First-principles data

1. NiAs-type CrSb in P6_3/mmc: r2SCAN meta-GGA (remark: without LO-TO splitting) highest phonon wavenumber at q = 0 (without LO–TO splitting) 243 cm⁻¹
2. Zr6Rh7Al16 in Fm-3m: r2SCAN meta-GGA magnetic moment 0.08 μB per atom